{"formula": "L21 InCu2Lu", "xc": "r2SCAN+SOC", "unit cell volume [Å³]": 273.0, "number of atoms in the cell": 16}
{"formula": "MgAu4Ge", "sg": "P-6m2, hexagonal", "xc": "DFT (PBE)", "unit cell volume (6 atoms) [Å³]": 109.7}
{"formula": "PdCl2", "sg": "C2/m, monoclinic", "xc": "r2SCAN+rVV10", "unit cell volume [Å³]": 137.4, "number of formula units Z": 2, "volume per atom [Å³]": 22.90}
{"formula": "NaCl-type ScS", "xc": "r2SCAN+rVV10", "unit cell volume (Z = 4) [Å³]": 140.0, "volume per atom [Å³]": 17.50}
{"formula": "Rb3GeF7", "sg": "P4/mbm, tetragonal", "xc": "r2SCAN meta-GGA", "unit cell volume (Z = 2) [Å³]": 377.5, "volume per atom [Å³]": 17.16}
{"formula": "Y2BaO4", "sg": "Pnma, orthorhombic", "xc": "r2SCANh", "unit cell volume [Å³]": 434.0, "number of formula units Z": 4}
{"formula": "Ti2YLaO6", "sg": "P4/mmm, tetragonal", "xc": "r2SCAN meta-GGA", "unit cell volume [Å³]": 118.6, "number of formula units Z": 1, "volume per atom [Å³]": 11.86}
{"formula": "Sn2SSe", "sg": "R-3m, rhombohedral", "xc": "DFT (PBE)", "unit cell volume (hexagonal axes) [Å³]": 316.6, "number of formula units Z": 3}
{"formula": "Zn3Hg2CdTe6", "sg": "Pmm2, orthorhombic", "xc": "r2SCAN meta-GGA", "unit cell volume (Z = 1) [Å³]": 382.1}
{"formula": "SnCsSe3", "sg": "P-1, triclinic", "xc": "PET-OMAD-S (machine-learned potential)", "unit cell volume (10 atoms) [Å³]": 348.8}
{"formula": "VCaHO2", "sg": "P4/mmm, tetragonal", "xc": "r2SCAN meta-GGA", "unit cell volume [Å³]": 52.40, "number of atoms in the cell": 5}
{"formula": "AlBaNaTeO6", "sg": "P4/nmm, tetragonal", "xc": "r2SCAN meta-GGA", "unit cell volume (20 atoms) [Å³]": 243.8}
{"formula": "Ti4N", "sg": "Cmce, orthorhombic", "xc": "r2SCAN meta-GGA", "unit cell volume (20 atoms) [Å³]": 293.2, "volume per atom [Å³]": 14.66}
{"formula": "InMg4Sb", "sg": "R-3m, rhombohedral", "xc": "DFT (PBEsol)", "unit cell volume (hexagonal axes, 18 atoms) [Å³]": 464.1}
{"formula": "BeLaAs2", "sg": "P4/nmm, tetragonal", "xc": "r2SCAN meta-GGA", "unit cell volume [Å³]": 162.5, "number of formula units Z": 2}
{"formula": "W6Ta", "sg": "C2/m, monoclinic", "xc": "DFT (PBEsol)", "unit cell volume (Z = 2) [Å³]": 222.8}